{"compound": "Sc₅Bi₄Se", "space_group": "R3̄m", "method": "r2SCAN+rVV10", "mass per unit volume [g/cm^3]": 7.46, "decomposition energy (negative if stable) [meV/atom]": 31, "E_coh [eV per atom]": 4.43, "total DOS at the Fermi energy [per eV per atom]": 0.27}